{"compound": "V3Al", "space_group": "P4/mmm", "method": "r2SCAN meta-GGA", "ρλ along the worst axis [×10⁻¹⁶ Ω m²]": 30.2}
{"compound": "SiC", "space_group": "P42/mnm", "system": "-2% uniaxial deformation along [100]", "method": "GW (G₀W₀@r²SCAN)", "calculated direct band gap [eV]": 3.797, "experimental value": "unstrained SiC (cubic, F-43m): smallest direct gap = 6.0 eV (300 K)"}